Simulation summary

wurtzite GaN (P63mc), Mn on Ga's site next to a vacancy of Ga
functional: hybrid DFT (HSE06)
pair binding energy (E_F at the VBM, positive means attraction): 0.30 eV
pair binding energy (E_F at midgap, positive means attraction): 0.81 eV
pair binding energy (E_F at the CBM, positive means attraction): -0.88 eV
pair binding energy (neutral pair from neutral constituents, positive means attraction): 0.81 eV

CeYCu₂O₂Te₂ (P4mm, #99)
functional: DFT (r2SCAN)
energy above the hull (EAH): 37 meV per atom
cohesive energy (E_coh): 5.27 eV/atom
ρ: 6.91 g/cm^3
formation enthalpy with spin-orbit coupling: -2.006 eV/atom